indium gallium nitride (In₂GaN₃) [No. 164], ε_biax = +3% in the (0001) plane / MACE-MPA-0 (machine-learned potential) / lowest q = 0 optical phonon frequency ν_opt (minus sign if imaginary) -70.65 cm⁻¹
ordered Rb₁.₅K₀.₅S [No. 132] / r2SCAN+rVV10 / net magnetic moment μ 0.00 μ_B/atom
potassium lanthanum telluride (KLaTe₄) [No. 125] / r2SCAN+rVV10 (remark: the crystal is unstable) / energy release (−ΔE) on reactive uptake of O₂ 7.01 eV per molecule
wurtzite InN [No. 186], ε_biax = -0.8% in the (0001) plane / PBEsol on HSE06 bands+SOC (remark: doubtful) / hole mobility μh normal to the plane of strain at 300 K 46.48 cm² V⁻¹ s⁻¹ [measured: unstrained InN (wurtzite, P63mc): hole mobility 30 cm²/(V s) (300 K)]